Computed values

PtAu$_{3}$Sn$_{6}$ in P2$_{1}$/c by DFT (r2SCAN) => N(E$_{F}$) 0.34 per eV per atom
Ba2CuO3 in Immm by DFT-PBEsol => calculated E$_{g}$ 0.00 eV
CaAl$_{2}$Te$_{4}$ in P4/nbm by r2SCAN + SOC => intrinsic σ/τ along the a axis at 900 K 0.00033 ×10¹⁸ per Ω m s, conductivity-to-relaxation-time ratio (undoped, c direction, 900 K) 0.00051 ×10¹⁸ per Ω m s
HfV$_{4}$In in F$\bar{4}$3m by DFT (r2SCAN) => electric field gradient V$_{zz}$ at Hf -1.06 ×10²¹ V/m², quadrupole asymmetry parameter for hafnium 0.00, magnitude of e²qQ/h at the Hf site 86.4 MHz, maximum hafnium nuclear quadrupole resonance (NQR) frequency 18.5 MHz, electric field gradient V$_{zz}$ at V -3.24 ×10²¹ V/m², quadrupole asymmetry parameter for vanadium 0.08